- Ba1 Bi2 Zn2 in I4/mmm, no. 139, uniaxial strain ∥ [110]: +0.5%: r2SCAN (remark: doubtful: the k-mesh, or the interpolation on it, may be too coarse) mean strain normal to the load axis -0.238 %